Calculations on rhombohedral ordered In0.6Al0.4P (R3m) with r²SCAN yield a lowest ω_opt(Γ) (< 0 if imaginary) of 43.67 1/cm, an orientation-averaged phonon thermal conductivity at 300 K of 29.10 W/m-K, a phonon thermal conductivity κ_ph in the plane normal to c at 300 K of 35.38 W/m-K and a Tr(κ_L)/3 at 300 K with zero isotopic mass variance of 29.19 W/m-K.
Calculations on orthorhombic FeWB (Pnma) with r²SCAN yield a vib. free energy (50 K) of 59 meV per atom, a vib. free energy (100 K) of 57 meV per atom, a vib. free energy (200 K) of 47 meV per atom, a vib. free energy (298 K) of 29 meV per atom, a vib. free energy (600 K) of -64 meV per atom and a vib. free energy (1000 K) of -244 meV per atom.
With PBEsol, we obtain for cubic Ba4O3F (Pm-3m) a formation enthalpy of -2.62 eV/atom.
Calculations on TlSc2IO8 (Cmmm) with r²SCAN yield a Bader partial charge averaged over Tl sites of 1.70 e, a Bader partial charge averaged over Sc sites of 2.16 e, a Bader partial charge averaged over I sites of 3.73 e and a Bader partial charge averaged over O sites of -1.22 e.